La2LiSbO6 [R-3, rhombohedral] / a learned potential, harmonic, on a structure that the potential relaxed and DFT didn't / ω_upper/ω_lower of the lowest phonon gap (MLIP, 1 if none) 1.25 / zero-point energy from a machine-learned potential 62.6 meV/atom / vibrational entropy at 298 K from a machine-learning potential 217 J/(mol K)
Li3LaCrN3 [R-3] / PET-OMat, harmonic, on a structure that the potential relaxed and DFT didn't / ω_upper/ω_lower of the lowest phonon gap (MLIP, 1 if none) 1.06 / zero-point energy from a machine-learned potential 68.1 meV/atom / vibrational entropy at 298 K from a machine-learning potential 144.0 J/(mol K)